Calculated properties

When hexagonal TiMoCN [P-6] is calculated with BEEF-vdW, the cell volume V (Z = 3) is 131.9 Å³ and the volume per atom is 10.99 Å³.

When orthorhombic GaAlNSb [Pmm2] is calculated with DFT (PBE), the unit cell volume (4 atoms) is 76.24 Å³.

We ran DFT (PBE) on cubic TaW [Pm-3m] and found that its cell volume V is 34.01 Å³ and its number of atoms in the cell is 2.

When In3GaS4Te2 [Cm] is calculated with DFT (PBEsol), the cell volume V (20 atoms) is 569.5 Å³.

We ran r2SCAN meta-GGA on orthorhombic RuOs2O6 [Pbcn] and found that its conventional cell volume (36 atoms) is 370.4 Å³.

We ran r2SCAN+U on rhombohedral Rb2BaFeCrO8 [R3m] and found that its conventional cell volume (hexagonal axes, 39 atoms) is 644.3 Å³.

When hexagonal Zr6TiTe2 [P-62m] is calculated with DFT (PBEsol), the cell volume (9 atoms) is 191.1 Å³ and the volume per atom is 21.23 Å³.

We ran r2SCAN meta-GGA on rhombohedral ordered PbHf0.5Zr0.5O3 [R-3] and found that its volume of the conventional unit cell (hexagonal axes, 30 atoms) is 419.8 Å³.